Calculated properties

Ti3FeCo4 [P4/mmm, no. 123] by DFT (r2SCAN) → ΔE_hull 9 meV per atom, E_coh 5.05 eV per atom, electronic DOS g(EF) 0.46 per eV per atom, γ_band 8.56 mJ/(mol K²), density ρ 7.02 g cm⁻³
Hg3NbF6 [P-31m, no. 162] by r2SCAN+rVV10 → ΔE_hull 0.0 meV per atom, E_coh 3.77 eV per atom, electronic DOS g(EF) 0.08 per eV per atom, γ_band 1.9 mJ/(mol K²), density ρ 8.20 g cm⁻³, ΔEf with SOC -2.340 eV per atom
Mg3Pt2 [Immm, no. 71] by DFT (r2SCAN) → ΔE_hull 24 meV per atom, E_coh 4.09 eV per atom, electronic DOS g(EF) 0.31 per eV per atom, γ_band 3.60 mJ/(mol K²), density ρ 8.69 g cm⁻³, ΔEf with SOC -0.770 eV per atom
Mg6Rh5Ir [Immm] by DFT (r2SCAN) → ΔE_hull 16 meV per atom, E_coh 4.16 eV per atom, electronic DOS g(EF) 0.48 per eV per atom, γ_band 13.7 mJ/(mol K²), density ρ 8.00 g cm⁻³, ΔEf with SOC -0.432 eV per atom
MoAlB4 [P6/mmm, no. 191], under uniaxial strain of -2.4% in the [1-100] direction by PBEsol+DMFT → linear specific heat coefficient γ 5.652 mJ/(mol K²)
HfNbGe2Sb2 [P4mm] by DFT (r2SCAN) → ΔE_hull 1 meV per atom, E_coh 4.72 eV per atom, electronic DOS g(EF) 0.27 per eV per atom, γ_band 3.84 mJ/(mol K²), density ρ 9.18 g cm⁻³, ΔEf with SOC -0.446 eV per atom
CaLa6Zn2 [C2/m, no. 12] by DFT (r2SCAN) → ΔE_hull 12 meV per atom, E_coh 3.33 eV per atom, electronic DOS g(EF) 0.90 per eV per atom, γ_band 18.99 mJ/(mol K²), density ρ 5.66 g cm⁻³
Hf2Co3Al [Cmmm, no. 65] by PBEsol+DMFT → linear specific heat coefficient γ 24.516 mJ/(mol K²)